Compound; Space group; Case; Theory; Result
Sr2Mg2Sb3; C2/m; -; r2SCAN+rVV10; "S_vib(50 K) 40.6 J/(mol K); S_vib(100 K) 110.6 J/(mol K); S_vib(200 K) 211.4 J/(mol K); S_vib(298 K) 276.5 J/(mol K); S_vib(600 K) 396.2 J/(mol K); S_vib(1000 K) 484.4 J/(mol K)"
CuNb2CS2; P3m1, trigonal; at 7.5 gigapascals; PBEsol+DMFT; electronic specific heat coefficient C_el/T 3.954 mJ/(mol K²)
In2NiCaO5; C2/m, monoclinic; -; PET-OMat, harmonic, on a structure that the potential relaxed and DFT didn't; "edge ratio ν_high/ν_low of the lowest-lying vibrational band gap predicted by an ML potential (1 for a gapless spectrum) 1; vibrational zero-point energy calculated with a machine learning force field 54.2 meV per atom; MLIP vibrational entropy S_vib at 298 K 199.8 J/(mol K)"
Mo2RhCu; Pmmm; -; PBEsol+DMFT; electronic specific heat coefficient C_el/T 8.256 mJ/(mol K²)